First-principles data

According to DFT (r2SCAN), YScAlN3 (P3m1) has a unit cell volume (Z = 1) of 68.40 Å³. At the hybrid DFT (HSE06) level, Al4RhNi (I422) shows a unit cell volume (12 atoms) of 178.6 Å³. At the MACE-MPA-0 (machine-learned potential) level, ordered In0.25Al0.75Sb (P-43m) shows a unit cell volume (8 atoms) of 250.6 Å³ and a volume per atom of 31.32 Å³. According to DFT (r2SCAN), Mn3Pt4Al (I4/mmm) has a unit cell volume of 234.9 Å³ and a number of atoms in the cell of 16.